Simulation summary

SnBr2 (space group Pnma) by r2SCAN+rVV10 → unit cell volume (12 atoms) 369.8 Å³
HfFePd$_6$ (space group P4/mmm) by DFT-r2SCAN → cell volume (Z = 1) 121.0 Å³
InAlAsSb (space group R3m) by SevenNet-l3i5 (machine-learned potential) → conventional cell volume (hexagonal axes) 355.1 Å³, number of formula units Z 3, volume per atom 29.59 Å³
ScRuRhGa (space group F-43m) by DFT-r2SCAN → volume of the conventional unit cell 236.8 Å³, number of formula units Z 4
W$_3$Te$_4$ (space group R-3) by PET-OMat-S (machine-learned potential) → unit cell volume (hexagonal axes, Z = 6) 1104 Å³, volume per atom 26.29 Å³
SrMnO$_2$ (space group Pna2$_1$) by DFT-r2SCAN → unit-cell volume (Z = 4) 261.8 Å³, volume per atom 16.36 Å³
YGaO$_3$ (space group R32) by DFT-PBEsol → unit cell volume (hexagonal axes, 30 atoms) 359.2 Å³
ZnSbS$_3$ (space group C2/m) by r2SCAN+rVV10+SOC → unit cell volume (20 atoms) 463.4 Å³
CsNbCl6 (space group F-43m) by PET-OMat-S (machine-learned potential) → volume of the conventional unit cell (Z = 4) 1208 Å³, volume per atom 37.74 Å³
Ag2GeTe2S (space group Cmc21) by r2SCAN+rVV10 → volume of the unit cell 657.4 Å³, number of atoms in the cell 24
NpPd$_2$Al$_3$ (space group P6/mmm) by DFT-PBE → volume of the unit cell 107.2 Å³, number of formula units Z 1, volume per atom 17.86 Å³
Cu$_6$AuSi$_2$ (space group C2/m) by DFT-r2SCAN → unit cell volume (18 atoms) 233.8 Å³
Zr4Bi3 (space group I-43d) by DFT-r2SCAN → unit cell volume 687.4 Å³, number of atoms in the cell 28
IrSbBr$_6$ (space group C2) by r2SCAN+rVV10 → unit cell volume (Z = 2) 482.6 Å³
A15 Mo$_3$Sn (space group Pm-3n) by PET-OMat-S (machine-learned potential) → cell volume 133.2 Å³, number of atoms in the cell 8, volume per atom 16.65 Å³
BaPb2As2 (space group P-3m1) by DFT-PBE → unit-cell volume 170.1 Å³, number of formula units Z 1
Ba2Lu2S5 (space group Ima2) by DFT-r2SCAN → unit cell volume 1060 Å³, number of atoms in the cell 36
MnScTiO$_5$ (space group Cc) by r2SCAN+U → volume of the unit cell (Z = 4) 355.8 Å³, volume per atom 11.12 Å³
C7H15N3O5 (space group P21) by r2SCAN+rVV10 → unit cell volume (Z = 2) 475.8 Å³
K$_3$NbTeS$_3$ (space group P1) by r2SCAN+rVV10 → unit-cell volume 1001 Å³, number of formula units Z 4
HfTi2N3 (space group P-3m1) by SevenNet-l3i5 (machine-learned potential) → unit-cell volume (6 atoms) 62.07 Å³, volume per atom 10.34 Å³
CdZn$_3$Te$_4$ (space group P-4m2) by DFT-r2SCAN → volume of the unit cell 241.2 Å³, number of formula units Z 1, volume per atom 30.15 Å³
SnBrCl (space group Pnma) by DFT-PBE → unit-cell volume (12 atoms) 442.7 Å³
MoBSb (space group C2/m) by DFT-r2SCAN → cell volume V (Z = 4) 207.2 Å³